First-principles data

formula  space group  theory  atomic volume [Å^3/atom]
MnFeRu$_{2}$  No. 44  DFT (r2SCAN)  13.2
In2Ga2S3Se  R3m  r²SCAN+D3(BJ)  24.7
BaMgO2  P3121  DFT (r2SCAN)  17.0
MgZr$_{2}$O$_{5}$  No. 15  DFT (r2SCAN)  11.9
C$_{12}$H$_{12}$F$_{4}$CuN$_{2}$  No. 2  rVV10  9.2
ScCo$_{3}$As$_{2}$  No. 12  DFT (r2SCAN)  13.5
Mn$_{3}$Al$_{2}$B$_{2}$  No. 65  DFT (PBEsol)  9.8
Hg3BeS4  I-42m  r²SCAN+rVV10  22.1
triclinic BeCdGeS₃O  P1  DFT (r2SCAN)  18.7
ZrZnAl$_{2}$  No. 123  SCAN  16.5
Mg$_{3}$Al$_{2}$S$_{6}$  No. 146  r²SCAN0  22.7
Co$_{2}$NiCu$_{3}$Sn$_{6}$  No. 148  DFT (r2SCAN)  17.6